- Mo₃AuN in Pm3̄m: r2SCAN meta-GGA E_hull 123 meV per atom, cohesive energy per atom 5.12 eV per atom, N(E_F) 0.82 per eV per atom, bare Sommerfeld coefficient 9.70 mJ/(mol K²), density 11.93 g/cm^3, formation energy E_f calculated with spin–orbit coupling (SOC) -0.112 eV per atom